DFT results

At the r²SCAN+U+rVV10 level, Rb3TiBr6 in P21/c shows an electron effective mass of 30.00 m₀.
According to PBEsol, ordered Al1.5Ga0.5CO in Fmm2 has an electron effective mass of 0.26 m₀.
According to r2SCAN, InAlP2 in P-4m2 has an electron effective mass of 0.35 m₀.
According to r2SCAN, Rb2Pb(SeO4)2 in R-3m has an electron effective mass of 0.63 m₀.